r²SCAN+U gives CaF<sub>12</sub>Rb<sub>2</sub>V<sub>3</sub> (R-3m) a calculated band gap in the semiconducting spin channel of 7.50 eV.